Computed values

## Heusler HfInPd₂
PBEsol results
minimum optical phonon frequency ω_min at the Γ point (imaginary modes negative): 91.69 cm^-1
mean coefficient of linear thermal expansion at T = 300 K: 11.79 ppm/°C
heat-capacity-weighted average of the mode Grüneisen parameters at 300 K: 2.446
constant-pressure heat capacity (Cp) at 300 K: 101.32 J/(mol K)
entropy (298.15 K): 174.84 J/(mol K)